Calculated properties

Q: What does EAM (force field) give for PtCu₂Al (space group Fm3̄m, No. 225) (remark: doubtful: the cell is unstable against strain in DFT)?
A: The Voigt–Reuss–Hill shear modulus is 26.18 GPa, the aggregate Young's modulus Y (VRH) is 73.80 GPa, the C11 is 139.7 GPa, the C12 is 134.0 GPa, the C44 is 74.08 GPa and the Poisson's ratio (Voigt–Reuss–Hill average) is 0.409.

Task: estimate the PET-OMAD-S (machine-learned potential) result for a (110) slab of Ti₂NbN₃ (space group I4/mmm, No. 139) (film thickness 4.3 Å).
Answer: E_surf 1.17 J m⁻²